Computed values

| Crystal | Symmetry | Method | Remark | Result |
|---|---|---|---|---|
| Sr2ZnAsP | Cmc21 | r²SCAN and r²SCAN+rVV10 | signs depend on the cell's orientation | electrons' part of the Pockels coefficient (r42) -0.47 pm/V; electrons' part of the Pockels coefficient (r13) 0.19 pm/V; electrons' part of the Pockels coefficient (r23) -0.49 pm/V; electrons' part of the Pockels coefficient (r51) 0.19 pm/V; electrons' part of the Pockels coefficient (r33) 1.15 pm/V |
| AgZn2BO4 | I-42m | r²SCAN | signs depend on the cell's orientation | electrons' part of the Pockels coefficient (r63) -1.38 pm/V; electrons' part of the Pockels coefficient (r41) -1.45 pm/V |
| aluminium phosphate (AlPO4) | C2 | r²SCAN | signs depend on the cell's orientation | electrons' part of the Pockels coefficient (r12) 0.10 pm/V; electrons' part of the Pockels coefficient (r32) 0.05 pm/V; electrons' part of the Pockels coefficient (r22) -0.12 pm/V; electrons' part of the Pockels coefficient (r61) 0.10 pm/V; electrons' part of the Pockels coefficient (r43) 0.05 pm/V; electrons' part of the Pockels coefficient (r41) -0.03 pm/V |
| C2H6KN4O4P | Fdd2 | r²SCAN and r²SCAN+rVV10 | signs depend on the cell's orientation | electrons' part of the Pockels coefficient (r42) 0.65 pm/V; electrons' part of the Pockels coefficient (r13) -0.55 pm/V; electrons' part of the Pockels coefficient (r51) -0.59 pm/V; electrons' part of the Pockels coefficient (r23) 0.55 pm/V; electrons' part of the Pockels coefficient (r33) -0.04 pm/V |
| SrWN3 | P1 | r²SCAN | signs depend on the cell's orientation | electrons' part of the Pockels coefficient (r11) -0.85 pm/V; electrons' part of the Pockels coefficient (r33) 3.16 pm/V; electrons' part of the Pockels coefficient (r13) 2.27 pm/V; electrons' part of the Pockels coefficient (r51) 2.97 pm/V; electrons' part of the Pockels coefficient (r32) 0.74 pm/V; electrons' part of the Pockels coefficient (r53) 2.48 pm/V |
| CsTi3O(PO4)(P2O7)2 | Cm | r²SCAN | signs depend on the cell's orientation | electrons' part of the Pockels coefficient (r11) -1.71 pm/V; electrons' part of the Pockels coefficient (r21) 1.13 pm/V; electrons' part of the Pockels coefficient (r42) -0.34 pm/V; electrons' part of the Pockels coefficient (r62) 1.15 pm/V; electrons' part of the Pockels coefficient (r23) -0.33 pm/V; electrons' part of the Pockels coefficient (r51) -0.36 pm/V |
| RBBF (RbBe2(BO3)F2) | R32 | r²SCAN | signs depend on the cell's orientation | electrons' part of the Pockels coefficient (r11) -0.42 pm/V; electrons' part of the Pockels coefficient (r41) 0.00 pm/V |
| Au2SnS3 | Cmc21 | r²SCAN and r²SCAN+rVV10 | signs depend on the cell's orientation | electrons' part of the Pockels coefficient (r23) 1.72 pm/V; electrons' part of the Pockels coefficient (r13) 1.57 pm/V; electrons' part of the Pockels coefficient (r51) 1.18 pm/V; electrons' part of the Pockels coefficient (r42) 1.73 pm/V; electrons' part of the Pockels coefficient (r33) -0.26 pm/V |
| ditellurium pentoxide (Te2O5) | P21 | r²SCAN | signs depend on the cell's orientation | electrons' part of the Pockels coefficient (r22) 2.45 pm/V; electrons' part of the Pockels coefficient (r43) 2.29 pm/V; electrons' part of the Pockels coefficient (r32) 1.96 pm/V; electrons' part of the Pockels coefficient (r41) -2.16 pm/V; electrons' part of the Pockels coefficient (r63) -2.25 pm/V; electrons' part of the Pockels coefficient (r52) -2.04 pm/V |
| In3ZrF7 | P1 | r²SCAN and r²SCAN+rVV10 | signs depend on the cell's orientation | electrons' part of the Pockels coefficient (r11) -1.72 pm/V; electrons' part of the Pockels coefficient (r53) 0.22 pm/V; electrons' part of the Pockels coefficient (r63) -0.82 pm/V; electrons' part of the Pockels coefficient (r23) 0.31 pm/V; electrons' part of the Pockels coefficient (r52) -0.80 pm/V; electrons' part of the Pockels coefficient (r13) 0.85 pm/V |
| HfSeS | P3m1 | r²SCAN and r²SCAN+rVV10 | signs depend on the cell's orientation | electrons' part of the Pockels coefficient (r51) -1.10 pm/V; electrons' part of the Pockels coefficient (r22) -2.01 pm/V; electrons' part of the Pockels coefficient (r33) 1.50 pm/V; electrons' part of the Pockels coefficient (r13) -0.56 pm/V |
| MgZrWO6 | P42nm | r²SCAN | signs depend on the cell's orientation | electrons' part of the Pockels coefficient (r33) -1.02 pm/V; electrons' part of the Pockels coefficient (r51) 0.15 pm/V; electrons' part of the Pockels coefficient (r13) 0.16 pm/V |
| zinc aluminum telluride (ZnAl2Te4) | P-42m | r²SCAN and r²SCAN+rVV10 | signs depend on the cell's orientation | electrons' part of the Pockels coefficient (r63) -2.72 pm/V; electrons' part of the Pockels coefficient (r41) -2.70 pm/V |
| GaAl3N4 | Pm | r²SCAN | signs depend on the cell's orientation | electrons' part of the Pockels coefficient (r11) 0.36 pm/V; electrons' part of the Pockels coefficient (r31) 0.08 pm/V; electrons' part of the Pockels coefficient (r21) 0.06 pm/V; electrons' part of the Pockels coefficient (r62) 0.06 pm/V; electrons' part of the Pockels coefficient (r53) 0.08 pm/V; electrons' part of the Pockels coefficient (r23) 0.15 pm/V |
| Na3VOS3 | Cmc21 | r²SCAN | signs depend on the cell's orientation | electrons' part of the Pockels coefficient (r51) -1.94 pm/V; electrons' part of the Pockels coefficient (r42) -1.29 pm/V; electrons' part of the Pockels coefficient (r13) -1.50 pm/V; electrons' part of the Pockels coefficient (r33) 0.86 pm/V; electrons' part of the Pockels coefficient (r23) -1.00 pm/V |
| ordered Cd0.5Zn0.5Te0.75Se0.25 | C2 | r²SCAN and r²SCAN+rVV10 | signs depend on the cell's orientation | electrons' part of the Pockels coefficient (r32) -3.12 pm/V; electrons' part of the Pockels coefficient (r43) -3.12 pm/V; electrons' part of the Pockels coefficient (r61) 2.84 pm/V; electrons' part of the Pockels coefficient (r12) 2.90 pm/V; electrons' part of the Pockels coefficient (r41) -2.21 pm/V; electrons' part of the Pockels coefficient (r52) -2.25 pm/V |
| ordered Hf0.5Ti0.5O2 | P21212 | r²SCAN | signs depend on the cell's orientation | electrons' part of the Pockels coefficient (r41) 0.40 pm/V; electrons' part of the Pockels coefficient (r52) 0.40 pm/V; electrons' part of the Pockels coefficient (r63) 0.36 pm/V |
| MgZn4S5 | P3m1 | r²SCAN | signs depend on the cell's orientation | electrons' part of the Pockels coefficient (r33) 1.06 pm/V; electrons' part of the Pockels coefficient (r13) -0.51 pm/V; electrons' part of the Pockels coefficient (r51) -0.51 pm/V; electrons' part of the Pockels coefficient (r22) 0.26 pm/V |
| Zn2InPN4 | Pmn21 | r²SCAN | signs depend on the cell's orientation | electrons' part of the Pockels coefficient (r33) -1.04 pm/V; electrons' part of the Pockels coefficient (r51) 0.58 pm/V; electrons' part of the Pockels coefficient (r23) 0.18 pm/V; electrons' part of the Pockels coefficient (r13) 0.58 pm/V; electrons' part of the Pockels coefficient (r42) 0.17 pm/V |
| ScSnTaO6 | P42nm | r²SCAN | signs depend on the cell's orientation | electrons' part of the Pockels coefficient (r33) 0.34 pm/V; electrons' part of the Pockels coefficient (r13) 0.27 pm/V; electrons' part of the Pockels coefficient (r51) 0.24 pm/V |
| Ag2SiS3 | Cmc21 | r²SCAN | signs depend on the cell's orientation | electrons' part of the Pockels coefficient (r51) 1.08 pm/V; electrons' part of the Pockels coefficient (r13) 1.14 pm/V; electrons' part of the Pockels coefficient (r42) 1.06 pm/V; electrons' part of the Pockels coefficient (r23) 1.08 pm/V; electrons' part of the Pockels coefficient (r33) -0.18 pm/V |
| CaAlPO | Pmc21 | r²SCAN | signs depend on the cell's orientation | electrons' part of the Pockels coefficient (r33) 0.53 pm/V; electrons' part of the Pockels coefficient (r23) -0.27 pm/V; electrons' part of the Pockels coefficient (r13) -0.16 pm/V; electrons' part of the Pockels coefficient (r42) -0.26 pm/V; electrons' part of the Pockels coefficient (r51) -0.18 pm/V |
| C3H4AgN3 | Pna21 | r²SCAN and r²SCAN+rVV10 | signs depend on the cell's orientation | electrons' part of the Pockels coefficient (r51) 0.53 pm/V; electrons' part of the Pockels coefficient (r13) 0.43 pm/V; electrons' part of the Pockels coefficient (r42) -0.30 pm/V; electrons' part of the Pockels coefficient (r23) -0.24 pm/V; electrons' part of the Pockels coefficient (r33) -0.11 pm/V |
| K2NdP5O15 | Cc | r²SCAN | signs depend on the cell's orientation | electrons' part of the Pockels coefficient (r33) 0.01 pm/V; electrons' part of the Pockels coefficient (r13) -0.10 pm/V; electrons' part of the Pockels coefficient (r62) -0.05 pm/V; electrons' part of the Pockels coefficient (r23) 0.01 pm/V; electrons' part of the Pockels coefficient (r11) -0.04 pm/V; electrons' part of the Pockels coefficient (r51) -0.10 pm/V |